| Crystal | Symmetry | Theory | Result |
|---|---|---|---|
| LaNdS2F2 | P4mm | r2SCAN meta-GGA | unit cell volume 111.3 Å³; number of atoms in the cell 6 |
| tetragonal LiIr₂Ge₂ | I4/mmm, no. 139 | MACE-MPA-0 (machine-learned potential) | conventional cell volume (Z = 2) 173.8 Å³; volume per atom 17.38 Å³ |
| LaY12Zr2MoO24 | R-3 | r2SCAN meta-GGA | unit cell volume (hexagonal axes, 120 atoms) 1769 Å³ |
| monoclinic La₂Y₃Ge₄ | P2₁/c, no. 14 | r2SCAN meta-GGA | unit cell volume (18 atoms) 466.6 Å³; volume per atom 25.92 Å³ |
| hexagonal CaTl₂Bi₂ | P6₃/mmc, no. 194 | DFT (PBEsol) | unit cell volume (Z = 2) 354.7 Å³ |
| trigonal MgHgNF | P3m1, no. 156 | SevenNet-0 (machine-learned potential) | unit-cell volume 63.54 Å³; number of atoms in the cell 4 |
| monoclinic Sn₇S₂Se₅ | C2/m, no. 12 | SevenNet-l3i5 (machine-learned potential) | conventional cell volume (28 atoms) 754.5 Å³ |
| orthorhombic MgTiH₃ | Cmcm, no. 63 | PET-OMAD-S (machine-learned potential) | cell volume V 176.2 Å³; number of atoms in the cell 20; volume per atom 8.812 Å³ |
| Cu2O | Pn-3m | HSE06 hybrid DFT | conventional cell volume (Z = 2) 78.48 Å³ |
| tetragonal ZrGeO₄ | I4₁/a, no. 88 | MS-PBEl | volume of the unit cell (Z = 4) 255.3 Å³ |
| SnGeO4 | Cmmm | PET-OMat-S+D3(BJ) (machine-learned potential) | volume of the conventional unit cell (12 atoms) 131.8 Å³ |
| Na2CdSiSe4 | I-42m | HSE06 hybrid DFT | conventional cell volume 386.9 Å³; number of atoms in the cell 16 |
| hexagonal NaO | P-6m2, no. 187 | r2SCAN meta-GGA | cell volume V (4 atoms) 49.93 Å³; volume per atom 12.48 Å³ |
| RbHI2 | I4/mcm | MACE-MPA-0 (machine-learned potential) | unit cell volume 632.9 Å³; number of atoms in the cell 16; volume per atom 39.56 Å³ |
| orthorhombic WPt₃Te₈ | Imm2, no. 44 | optB88-vdW | unit-cell volume 679.1 Å³; number of atoms in the cell 24 |
| orthorhombic Ge₂N₂O | Imm2, no. 44 | DFT (PBEsol) | cell volume (10 atoms) 138.4 Å³ |